Calculated properties

r²SCAN+rVV10 predicts that Pm-3m SrZrO3(110) on F-43m InP(110) has a work per unit area to separate the interface into two free surfaces of 1.34 J/m^2, a smallest cross-interface atomic separation of 2.13 Å and an interface dipole of -1.46 eV. r²SCAN+rVV10 predicts that cubic LaAlO₃(110)/ZrSe₃(001) has a work per unit area to separate the interface into two free surfaces of 0.45 J/m^2, a smallest cross-interface atomic separation of 3.31 Å and an interface dipole of 0.35 eV. r²SCAN+rVV10 predicts that Ni(111) on top of B₂O₃(011̄1) (remark: this method failed a lab check: a work of adhesion's change between two substrates) has a reversible work per unit area to separate the interface into two free surfaces of 0.68 J/m^2, a work of adhesion (lesser of the work of separation and twice the metal surface energy) of 0.68 J/m^2 and a Young's contact angle of 136 °. r²SCAN+rVV10 predicts that NbTe₄(100)/Cr₂AlC(0001) has a work per unit area to separate the interface into two free surfaces of 2.37 J/m^2, a smallest cross-interface atomic separation of 2.47 Å and a Φ(NbTe₄) − Φ(Cr₂AlC) of 0.08 eV. r²SCAN+rVV10 gives Cu(111)/TaP(103) a work per unit area to separate the interface into two free surfaces of 2.89 J/m^2, a smallest cross-interface atomic separation of 2.22 Å and a Φ(Cu) − Φ(TaP) of -0.0453 eV. r²SCAN+rVV10 gives NdZn(110)/AlAs(110) (remark: this method failed a lab check: work of separation) a work per unit area to separate the interface into two free surfaces of 1.76 J/m^2. r²SCAN+rVV10 gives BaSnO₃(110)/MgAl₂O₄(110), coincidence cell 2 a work per unit area to separate the interface into two free surfaces of 2.96 J/m^2, a smallest cross-interface atomic separation of 1.86 Å and an interface dipole of 0.00839 eV. r²SCAN+rVV10 predicts that C2/m NbSb2(10-1) on P42/mnm Bi2MgO6(101) (remark: this method failed a lab check: work of separation) has a work per unit area to separate the interface into two free surfaces of 2.97 J/m^2.